Task: estimate the r²SCAN+rVV10 result for Au<sub>2</sub>PuBr<sub>6</sub> (C2/c).
Answer: unit cell volume (36 atoms) 1134 Å³

Q: What does r²SCANh give for CdZn<sub>2</sub>BeTe<sub>4</sub> (I-42m)?
A: The unit cell volume is 452.8 Å³, the number of atoms in the cell is 16 and the volume per atom is 28.30 Å³.

Task: estimate the B3PW91 result for YAgTe<sub>2</sub> (P-3m1).
Answer: volume of the unit cell (Z = 1) 116.4 Å³

Task: estimate the DFT (r2SCAN) result for Ca3Ni7Si2 (R-3m).
Answer: cell volume (hexagonal axes, Z = 3) 525.2 Å³